| Crystal | Space group | Functional | Result |
|---|---|---|---|
| barium yttrium hafnium nitride BaYHf2N4 | R-3m | r2SCAN | shear elastic modulus 122 GPa; Young's modulus of elasticity 296 GPa |
| intermetallic CuZn2Al | Pmmn | r2SCAN | N_3d(EF) of Cu in states/(eV·Cu atom) 0.057; N_3d(EF) of Zn in states/(eV·Zn atom) 0.008; N_3p(EF) of Al in states/(eV·Al atom) 0.25 |
| CaAl2Si2O7(OH)2·H2O | Cmcm | r2SCAN | computed band gap 6.08 eV |
| intermetallic ScZnCoGa | F-43m | PBEsol | single-crystal elastic constant C44 58.72 GPa; unscreened plasma energy averaged over polarisation directions 4.210 eV; direction-averaged resistivity scaling figure of merit (ρ0λ) 10.73 10⁻¹⁶ Ω m²; Poisson's ratio (Hill) 0.370; polycrystalline longitudinal sound velocity 4.973 km s⁻¹; transverse sound velocity vt of the polycrystalline aggregate 2.257 km s⁻¹ |